## ZrPd$_{3}$Au$_{4}$ [#71]
HSE06 results
computed energy gap: 0.00 eV

## CuHg$_{2}$GaSe$_{3}$S [#9]
M06-SX results
computed energy gap: 0.71 eV